Simulation summary

PBEsol predicts that MgCuO2 in P-6m2, hexagonal has a conventional cell volume of 43.15 Å³, a number of atoms in the cell of 4 and a volume per atom of 10.79 Å³.